First-principles data

Formula  Space group  Case  Method  Remark  Result
Ba5ZrN4F2  Amm2, no. 38  holes  r2SCAN + spin-orbit coupling  The undoped crystal's own electrons and holes change the coefficient by 10 μV/K or more up to 10¹⁸ per cm³ at 900 K, and the second set's often at heavier doping and lower temperature too. Those values hang on the gap, and on giving electrons and holes the same relaxation time. r2SCAN usually makes a gap too narrow. HSE06 gives these bands a gap of 1.81 eV  Seebeck coefficient at 300 K (doping 1e+18 per cm³) 593 μV/K; Seebeck coefficient at 300 K (doping 1e+19 per cm³) 395 μV/K; Seebeck coefficient at 300 K (doping 1e+20 per cm³) 203 μV/K; Seebeck coefficient at 300 K (doping 1e+21 per cm³) 76 μV/K
CH3Cl3Te  P2_1/c, no. 14  -  r2SCAN+rVV10  -  elastic constant (C11) 19.9 GPa; elastic constant (C12) 8.6 GPa; elastic constant (C13) 9.1 GPa; elastic constant (C22) 14.6 GPa; elastic constant (C23) 10.4 GPa; elastic constant (C33) 17.8 GPa
CaMg2PAs  P3m1  neutral As interstitial, 30-atom cell  HSE06 hybrid DFT  -  computed widest gap near the Fermi level 0.893 eV; computed gap between filled and empty levels 0.406 eV; net spin moment of the cell 1 μB; largest spin moment on one atom 0.209 μB
Zr7O8N4  P-1, no. 2  -  r2SCAN meta-GGA  -  energy above hull 18 meV/atom; cohesive energy 7.32 eV/atom; density 5.84 g/cm³
ZnGe2I6  P-3m1  -  HSE06 hybrid DFT  -  computed least direct gap 2.90 eV; computed band gap with spin-orbit coupling 2.20 eV
C12H9BrN2  P-1, no. 2  -  r2SCAN+rVV10 shifted to the HSE06 gap  -  refractive index at long wavelengths 1.94; electronic permittivity 3.78; refractive index at 589 nm 2.06; birefringence at long wavelengths 0.630; birefringence at 589 nm 0.782; Abbe number 8.5
Ba2PbUO6  Fm-3m, no. 225  electron transport  r2SCAN + spin-orbit coupling  The undoped crystal's own electrons and holes change the coefficient by 10 μV/K or more up to 10¹⁹ per cm³ at 600 K and up to 10²⁰ at 900 K, and the second set's often at heavier doping and lower temperature too. Those values, of which some even have their sign reversed, hang on the gap, and on giving electrons and holes the same relaxation time. r2SCAN usually makes a gap too narrow. HSE06 gives these bands a gap of 2.46 eV; The electrons are so heavy that they may hop rather than move in bands, which the calculation assumes  highest power factor over relaxation time (300 K) 0.18 ×10¹⁰ W/(m K² s); highest power factor over relaxation time (600 K) 0.090 ×10¹⁰ W/(m K² s); highest power factor over relaxation time (900 K) 0.073 ×10¹⁰ W/(m K² s)
L12 niobium trialuminide  -  -  GGA-PBEsol  -  reflectance at 589 nm 52.90 %; refractive index at 589 nm 2.002; extinction coefficient at 589 nm 2.827; refractive index at 193 nm 1.584; extinction coefficient at 193 nm 3.048